Calculated properties

r2SCAN meta-GGA gives Al2Ni2O7 in #12 a unit cell volume of 485.3 Å³ and a number of formula units Z of 4.

DFT (PBEsol) predicts that Ag3Pt5 in #38 has a volume of the unit cell of 249.1 Å³, a number of formula units Z of 2 and a volume per atom of 15.57 Å³.

rVV10 gives Ta4WTe10 in R3m a cell volume V (hexagonal axes, 45 atoms) of 1251 Å³.

PBE+D3(BJ) gives As2MgSi in #33 a volume of the unit cell (16 atoms) of 376.6 Å³.

PET-OMAD-S (machine-learned potential) predicts that AgBeNaSe4Sn in #82 has a cell volume V (16 atoms) of 395.3 Å³ and a volume per atom of 24.71 Å³.

r2SCAN+rVV10 gives K2O7V2Zn in #113 a unit cell volume of 388.1 Å³ and a number of formula units Z of 2.

PET-OMat-S (machine-learned potential) predicts that Sn2TiO4 in P42/mbc has a unit cell volume (Z = 4) of 446.7 Å³.

DFT (PBEsol) gives As2CsMg2Na in #99 a cell volume of 169.6 Å³, a number of formula units Z of 1 and a volume per atom of 28.27 Å³.